{"formula": "bismuth oxide fluoride", "sg": "P2_1/c, monoclinic", "xc": "r²SCAN shifted to the HSE06 gap", "direct optical absorption onset E_onset at 1 μm⁻¹ [eV]": 4.56, "computed absorption edge offset above Eg [eV]": 0.15, "direct optical absorption onset E_onset at 10 μm⁻¹ [eV]": 4.80, "direct absorption coefficient at 589 nm [per μm]": 0.00, "photovoltaic efficiency limit of a 0.5 μm film from direct optical transitions [%]": 0.0}
{"formula": "A-lanthanum(III) oxide", "case": "Al–N defect pair (Al(La)–N(O))", "xc": "HSE06", "metastable (3+/4+) thermodynamic transition level above the valence band edge [eV]": 2.39, "metastable (3+/4+) thermodynamic transition level below the conduction band edge [eV]": 2.92, "metastable (2+/3+) thermodynamic transition level above the valence band edge [eV]": 1.49, "metastable (2+/3+) thermodynamic transition level below the conduction band edge [eV]": 3.82, "metastable (+/2+) thermodynamic transition level above the valence band edge [eV]": 2.32, "metastable (+/2+) thermodynamic transition level below the conduction band edge [eV]": 2.99}
{"formula": "CuKO", "sg": "I4/mmm, tetragonal", "xc": "r2SCAN", "modulus of elasticity in shear [GPa]": 15.3, "Young's modulus (Y) [GPa]": 40.1, "Poisson's ratio ν": 0.31, "mass per unit volume [g/cm³]": 3.36, "bulk modulus of elasticity [GPa]": 35.4, "universal elastic anisotropy (AU)": 1.1, "measured": "CuKO (KAgO type, I-4m2): density 3.27 g/cm³ (directly measured density)"}
{"formula": "X1-yttrium monosilicate", "case": "vacancy on the O sublattice (V(O)), site 4e, (x, y, z) = (0.29, 0.07, 0.34), μ limit with the lowest defect E_form", "xc": "r²SCAN with HSE06 band edges", "formation energy at the VBM for charge state +2 [eV]": -5.90, "formation energy at the VBM for charge state +1 [eV]": -1.81, "formation energy at the VBM for charge state 0 [eV]": 1.37, "formation energy at the VBM for charge state -1 [eV]": 7.23, "formation energy at the VBM for charge state -2 [eV]": 13.35}
{"formula": "dibarium trisilicate", "sg": "P2_1, monoclinic", "case": "+1.5% biaxial strain parallel to (001)", "xc": "PBEsol", "energy relative to the unstrained structure [meV per atom]": 2.105, "half-trace of the in-plane stress tensor (compression negative) [GPa]": 1.450}
{"formula": "Mg3SeS2", "sg": "Immm, orthorhombic", "case": "p-type carriers", "xc": "r²SCAN + SOC", "peak τ-scaled power factor σS²/τ at room temperature [×10¹⁰ W/(m K² s)]": 13, "peak τ-scaled power factor σS²/τ at 600 K [×10¹⁰ W/(m K² s)]": 29, "peak τ-scaled power factor σS²/τ at 900 K [×10¹⁰ W/(m K² s)]": 55}
{"formula": "Nb3AsTe3", "sg": "P6_3/m, hexagonal", "xc": "r2SCAN", "mean linear expansion coefficient α at 100 K [ppm/K]": 7.5, "mean linear expansion coefficient α at 200 K [ppm/K]": 9.8, "mean linear expansion coefficient α at room temperature [ppm/K]": 10.4, "mean linear expansion coefficient α at 400 K [ppm/K]": 10.7, "mean linear expansion coefficient α at 500 K [ppm/K]": 10.9, "mean linear expansion coefficient α at 700 K [ppm/K]": 11.1}
{"formula": "CsClI6", "sg": "R-3m, rhombohedral", "xc": "PBEsol", "lowest zone-center optical phonon frequency (negative if imaginary) [cm^-1]": -72.88}
{"formula": "LaBr2I", "sg": "Cmcm, orthorhombic", "xc": "HSE06", "remark": "doubtful: it relaxed to a cell whose proportions differ from the given one's by over 8%", "electron effective mass m* [m_e]": 1.31}
{"formula": "Au2Cu9Pd", "sg": "P4/mmm, tetragonal", "xc": "r2SCAN", "plasma frequency [eV]": 6.25, "r.m.s. Fermi speed [×10⁵ m/s]": 9.53, "product of resistivity and mean free path [×10⁻¹⁶ Ω m²]": 12.8, "smallest principal plasma frequency [eV]": 6.06, "plasma frequency along the direction where it is highest [eV]": 6.34, "resistivity–mean free path product along the best axis [×10⁻¹⁶ Ω m²]": 12.2}
{"formula": "AgCoLa4", "sg": "P2_1/m, monoclinic", "xc": "r2SCAN", "mean Bader charge on lanthanum atoms [e]": 0.78, "mean Bader charge on cobalt atoms [e]": -1.70, "mean Bader charge on silver atoms [e]": -1.42}
{"formula": "Ni6PtSb", "sg": "P-6m2", "xc": "r2SCAN", "volume-specific absorption cross-section σ_abs/V of a small sphere in H₂O (400–700 nm) [μm²/μm³]": 18, "volume-specific absorption cross-section σ_abs/V of a small sphere in H₂O (700–1350 nm) [μm²/μm³]": 3.8}
{"formula": "CaH4O2Cl2", "sg": "C2/m, monoclinic", "xc": "HSE06+BSE", "electron–hole binding energy of the lowest direct excitonic state [eV]": 1.481, "energy of the first bright exciton [eV]": 5.870, "onset energy of strong light absorption (abs. coeff. 10/μm) [eV]": 5.764, "reflectance at 589 nm [%]": 6.256, "optical constant n at 589 nm": 1.667}
{"formula": "Na2Ca3PuO6", "sg": "C2/m", "xc": "r2SCAN", "computed minimum vertical gap between the valence and conduction bands [eV]": 1.32, "computed energy gap including spin-orbit interaction [eV]": 1.22}
{"formula": "PdCa3As4", "sg": "Immm, orthorhombic", "xc": "PET-OMAD-S (machine-learned potential)", "compression modulus [GPa]": 59}
{"formula": "Ni3O4", "sg": "Cmmm, orthorhombic", "case": "at T = 300 K", "xc": "r²SCAN+U", "median group velocity of heat-carrying phonons along the direction of highest thermal conductivity [km s⁻¹]": 3.0, "median relaxation time of heat-carrying phonons along the highest-κ direction [ps]": 9.9}